Calculated properties

DFT (r2SCAN) run on TiTa2W (#123) finished: magnetic moment per formula unit = 0.00 μB
hybrid DFT (HSE06) run on RhNi4Cu4 (#139) (remark: doubtful: the run may have ended in a false, metastable or unconverged electronic or spin state) finished: M_tot per f.u. = 3.38 μB
r2SCAN+rVV10 run on CaCo2O4 (#6) finished: total spin moment per formula unit = 0.00 μB
hybrid DFT (HSE06) run on Ba2Sn (C2/m) finished: magnetic moment per formula unit = 0.00 μB
r2SCAN+U run on SrNiO3 (#62) finished: M_tot per f.u. = 0.00 μB
DFT (r2SCAN) run on Fe3Rh (#221) finished: net magnetic moment = 9.61 μB/formula unit
r2SCAN+U+rVV10 run on MnGa2Cl8 (#7) finished: magnetic moment per formula unit = 5.00 μB
DFT (r2SCAN) run on ScReZn (#63) finished: magnetic moment per formula unit = 0.00 μB